Computed values

| Crystal | Symmetry | System | Method | Remark | Result |
|---|---|---|---|---|---|
| tetragonal TiW2CrN2 | P4mm, no. 99 | - | r²SCAN | - | density of states within about 0.2 eV of the Fermi level 0.329 states/eV per atom |
| monoclinic K2(OH)Br | P21/m, no. 11 | fluorine on the oxygen site | r2SCAN with HSE06 band edges | - | zero phonon line (hole capture at charge -1) 3.47 eV; relaxation energy (hole capture at charge -1) 1.64 eV; mean phonon energy (hole capture at charge -1) 22 meV; lower bound on the Huang Rhys factor (hole capture at charge -1) 74.4; classical barrier to nonradiative capture (hole capture at charge -1) 0.51 eV; emission peak if radiative (hole capture at charge -1) 1.83 eV |
| In4GeS3 | I4/mmm | at 0.5 GPa | MGGAC | - | density of states within about 0.2 eV of the Fermi level 0.259 states/eV per atom |
| orthorhombic Ta2NiS5 | Cmcm, no. 63 | - | r²SCAN | - | formation energy -1.07 eV per atom |
| triclinic C5H6N6S4 | P-1, no. 2 | - | r2SCAN+rVV10 | - | mean Bader charge (C) 0.51 e; mean Bader charge (H) 0.37 e; mean Bader charge (N) -0.94 e; mean Bader charge (S) 0.22 e |
| tetragonal KAlTe2 | I4/mcm, no. 140 | - | r2SCAN, at 300 K with vibrations | - | volume at 300 K with vibrations by r2SCAN 33.58 Å³ per atom |
| Sc4MnRu3 | I4/mmm | - | r²SCAN | - | volume 16.9 Å³ per atom |
| a-Sr0.6Sc0.4O1.2/4H-SiC interface | - | - | r2SCAN with hybrid band edges | a learned potential made the glass; this method failed a lab check: barrier for electrons | electron barrier 0.099 eV |
| Sr4Ti4O11 | Amm2 | - | r2SCAN+U | - | states at the Fermi level 0.17 per eV per atom |
| ScNbCo2Sb2 | Pmn21 | - | r²SCAN | - | electrons per atom (filled shells, Sc 3d) 2.0; band centre from the valence band top (filled shells, Sc 3d) -1.81 eV; electrons per atom (filled shells, Nb 4d) 4.3; band centre from the valence band top (filled shells, Nb 4d) -2.39 eV; electrons per atom (filled shells, Co 3d) 8.0; band centre from the valence band top (filled shells, Co 3d) -1.48 eV |
| Y2Ag3BiSe6 | C2/m | - | r²SCAN | - | volume 24.4 Å³ per atom |
| hexagonal CrN2 | P-6m2, no. 187 | - | r²SCAN | - | refractive indices for light polarised (across c) 4.562; refractive indices for light polarised (along c) 4.520 |